First-principles data

monoclinic Mo2Ba5O10 in #9 by r²SCAN+U → electron effective mass 9.40 m_e
amorphous Sb10Te82Se8 by r²SCAN+rVV10 (remark: a learned potential made the glass) → ρ 5.767 g/cm3, modulus of elasticity in tension 20.289 GPa, mean coordination 2.343, mean bond distance 2.841 Å, formation energy relative to the pure elements 0.078 eV atom⁻¹
LaMg3Ga2 in C2/m by r2SCAN meta-GGA → elastic shear modulus 35.1 GPa, modulus of elasticity in tension 86.5 GPa, Poisson's coefficient ν 0.23, mass density 4.24 g/cm3, bulk modulus −V(∂P/∂V) 53.9 GPa, universal anisotropy index A^U 0.78
C4H4O2 in P21 by r²SCAN + spin-orbit coupling → Eg (r2SCAN+SOC) 3.89 eV
tetragonal Al2Ba4NaB8O18Cl3 in #102 by r2SCAN meta-GGA → electron DOS mass mde 0.59 m_e, Nc at 300 K 1.1e+19 per cm³, energy offset of the second conduction band from the first 0.39 eV, valence-band hole effective mass 1.5 m_e, density-of-states mass md* for holes 6.0 m_e, effective density of states for holes at T = 300 K 3.7e+20 per cm³
amorphous Sb50As11Se39 by r²SCAN+rVV10 (remark: a learned potential made the glass) → ρ 5.52 g/cm3
monoclinic Cs3Sb2N3O9F6 in #15 by r2SCAN meta-GGA → electron effective mass 4.60 m_e
amorphous Al26.8Y13.2O60 by r²SCAN+rVV10 (remark: a learned potential made the glass) → amorphous limit of thermal conductivity (Cahill–Pohl) at 300 K 1.2 W m-1 K-1, high-temperature amorphous limit of thermal conductivity (Cahill–Pohl) 1.4 W m-1 K-1, longitudinal acoustic (LA) sound velocity vLA 6.54 km s⁻¹, transverse sound velocity 3.54 km s⁻¹
monoclinic NpAgLi2S4 in #10 by r2SCAN meta-GGA → average Bader volume per Li atom 3.8 Å^3, average Bader volume per Ag atom 17.6 Å^3, average Bader volume per Np atom 18.2 Å^3, average Bader volume per S atom 27.5 Å^3
cubic Gd2CaO4 in #227 by r²SCAN and HSE06 → static relative permittivity 14.4
MnMo/amorphous SiO2 by r²SCAN with HSE06 band edges (remark: a learned potential made the glass; doubtful) → p-type SBH 5.05 eV
Ac2MnFeO6 in Cmmm by r²SCAN+U → ΔE to next VB (same spin) 0.94 eV
trigonal Be2MgN2 in #164 by HSE06 hybrid DFT → theoretical band gap 5.40 eV
triclinic TiNa2CsCl6 in #1 by HSE06 hybrid DFT → theoretical band gap 2.78 eV
orthorhombic AuZrSb2 in #38 by r2SCAN meta-GGA → DOS at the Fermi level 0.59 per eV per atom
Hf5Ni2Ir in I4/mcm by r2SCAN meta-GGA → Drude plasma frequency 2.05 eV, square root of the mean-square Fermi velocity 1.80 ×10⁵ m/s, product of resistivity and mean free path 23.0 ×10⁻¹⁶ Ω m², plasma frequency along the direction where it is lowest 1.55 eV, highest plasma frequency ωp in any direction 2.26 eV, product of bulk resistivity and mean free path (ρ0λ) along the optimal axis 19.5 ×10⁻¹⁶ Ω m²